Formula & Symmetry & Theory & Result \\
\hline
CaNi$_4$As$_2$ & P4$_2$/mnm & r2SCAN meta-GGA & convex hull distance ΔE$_{hull}$ 16 meV/atom; cohesive energy E$_c$ 4.31 eV atom⁻¹; density of states at the Fermi energy 0.70 per eV per atom; bare electronic specific heat coefficient γ 11.55 mJ/(mol K²); D$_{calc}$ 7.22 g/cm3 \\
Y$_5$NbRu$_6$ & Immm & r2SCAN meta-GGA & convex hull distance ΔE$_{hull}$ 24 meV/atom; cohesive energy E$_c$ 5.73 eV atom⁻¹; density of states at the Fermi energy 0.51 per eV per atom; bare electronic specific heat coefficient γ 14.5 mJ/(mol K²); D$_{calc}$ 8.40 g/cm3 \\
Ag$_3$PdF$_8$ & R-3m & r2SCAN meta-GGA & convex hull distance ΔE$_{hull}$ 0.0 meV/atom; cohesive energy E$_c$ 3.06 eV atom⁻¹; density of states at the Fermi energy 0.37 per eV per atom; bare electronic specific heat coefficient γ 10.3 mJ/(mol K²); D$_{calc}$ 5.88 g/cm3 \\
PtAu$_2$Sn$_4$ & C2/m & r2SCAN meta-GGA & convex hull distance ΔE$_{hull}$ 7 meV/atom; cohesive energy E$_c$ 3.91 eV atom⁻¹; density of states at the Fermi energy 0.33 per eV per atom; bare electronic specific heat coefficient γ 5.53 mJ/(mol K²); D$_{calc}$ 10.92 g/cm3; formation enthalpy with spin-orbit coupling -0.259 eV atom⁻¹ \\
Sc$_2$TiRu$_2$ & Cmmm & r2SCAN meta-GGA & convex hull distance ΔE$_{hull}$ 88 meV/atom; cohesive energy E$_c$ 5.62 eV atom⁻¹; density of states at the Fermi energy 0.45 per eV per atom; bare electronic specific heat coefficient γ 5.35 mJ/(mol K²); D$_{calc}$ 6.16 g/cm3 \\
Sr$_{12}$MgAg$_5$ & Immm & r2SCAN meta-GGA & convex hull distance ΔE$_{hull}$ 20 meV/atom; cohesive energy E$_c$ 2.24 eV atom⁻¹; density of states at the Fermi energy 0.74 per eV per atom; bare electronic specific heat coefficient γ 31.5 mJ/(mol K²); D$_{calc}$ 3.78 g/cm3 \\
Cr4ZnGeC2 & P-6m2 & r2SCAN meta-GGA & convex hull distance ΔE$_{hull}$ 47 meV/atom; cohesive energy E$_c$ 4.32 eV atom⁻¹; density of states at the Fermi energy 0.44 per eV per atom; bare electronic specific heat coefficient γ 8.24 mJ/(mol K²); D$_{calc}$ 6.40 g/cm3 \\
Ta$_4$CoAs & P4/mcc & r2SCAN meta-GGA & convex hull distance ΔE$_{hull}$ 74 meV/atom; cohesive energy E$_c$ 6.88 eV atom⁻¹; density of states at the Fermi energy 0.39 per eV per atom; bare electronic specific heat coefficient γ 5.46 mJ/(mol K²); D$_{calc}$ 14.73 g/cm3; formation enthalpy with spin-orbit coupling -0.319 eV atom⁻¹ \\
La$_2$ZnAl$_7$ & P-4m2 & r2SCAN meta-GGA & convex hull distance ΔE$_{hull}$ 27 meV/atom; cohesive energy E$_c$ 3.85 eV atom⁻¹; density of states at the Fermi energy 0.46 per eV per atom; bare electronic specific heat coefficient γ 10.9 mJ/(mol K²); D$_{calc}$ 4.22 g/cm3 \\
Ti$_5$Sn & P-62m & r2SCAN meta-GGA & convex hull distance ΔE$_{hull}$ 75 meV/atom; cohesive energy E$_c$ 4.60 eV atom⁻¹; density of states at the Fermi energy 1.00 per eV per atom; bare electronic specific heat coefficient γ 14.22 mJ/(mol K²); D$_{calc}$ 5.55 g/cm3; formation enthalpy with spin-orbit coupling -0.154 eV atom⁻¹ \\
Y2Pd5Ga4 & Fmmm & r2SCAN meta-GGA & convex hull distance ΔE$_{hull}$ 100 meV/atom; cohesive energy E$_c$ 4.40 eV atom⁻¹; density of states at the Fermi energy 0.54 per eV per atom; bare electronic specific heat coefficient γ 14.1 mJ/(mol K²); D$_{calc}$ 8.12 g/cm3 \\
MgHf & R-3m & r2SCAN meta-GGA & convex hull distance ΔE$_{hull}$ 41 meV/atom; cohesive energy E$_c$ 4.00 eV atom⁻¹; density of states at the Fermi energy 0.54 per eV per atom; bare electronic specific heat coefficient γ 2.52 mJ/(mol K²); D$_{calc}$ 7.39 g/cm3; formation enthalpy with spin-orbit coupling 0.032 eV atom⁻¹ \\
Sr$_2$NiPd & R3m & r2SCAN+rVV10 & convex hull distance ΔE$_{hull}$ 80 meV/atom; cohesive energy E$_c$ 3.56 eV atom⁻¹; density of states at the Fermi energy 0.40 per eV per atom; bare electronic specific heat coefficient γ 3.76 mJ/(mol K²); D$_{calc}$ 4.62 g/cm3 \\
Cr$_2$NiRu & P4/mmm & r2SCAN meta-GGA & convex hull distance ΔE$_{hull}$ 90 meV/atom; cohesive energy E$_c$ 4.39 eV atom⁻¹; density of states at the Fermi energy 1.08 per eV per atom; bare electronic specific heat coefficient γ 10.16 mJ/(mol K²); D$_{calc}$ 8.85 g/cm3 \\
Ca$_8$In$_2$Ge & C2/m & r2SCAN meta-GGA & convex hull distance ΔE$_{hull}$ 39 meV/atom; cohesive energy E$_c$ 2.74 eV atom⁻¹; density of states at the Fermi energy 0.38 per eV per atom; bare electronic specific heat coefficient γ 9.8 mJ/(mol K²); D$_{calc}$ 2.92 g/cm3 \\
Ti$_5$MoRu$_4$ & P4/mmm & r2SCAN meta-GGA & convex hull distance ΔE$_{hull}$ 25 meV/atom; cohesive energy E$_c$ 6.10 eV atom⁻¹; density of states at the Fermi energy 0.51 per eV per atom; bare electronic specific heat coefficient γ 12.1 mJ/(mol K²); D$_{calc}$ 8.37 g/cm3 \\